Simulation summary

Crystal & Symmetry & Functional & Unscreened Drude plasma energy [eV] & Lowest unscreened intraband plasma energy over electric-field directions [eV] & Lowest plasmon excitation energy [eV] & Absorptance averaged over the solar spectrum in the opaque limit [%] & Visible light transmittance of a 10 nm film [%] & Spectral width of the hyperbolic regime [eV] \\
\hline
monoclinic Ca$_2$Pd$_3$As$_2$ & C2/m, monoclinic & r²SCAN & 3.42 & 2.11 & 14.26 & 51 & 37 & 0.00 \\
orthorhombic CaRuB$_4$ & Pbam, orthorhombic & r²SCAN & 2.86 & 1.73 & 19.27 & 54 & 31 & 0.10 \\